Calculated properties

At the r²SCAN level, LaMnGe2 (space group Cmcm) shows a cell volume per atom of 21 Å^3/atom.

At the HSE06 level, RbPaOBr4 (space group C2/m) shows a calculated VBM–CBM gap of 3.8 eV.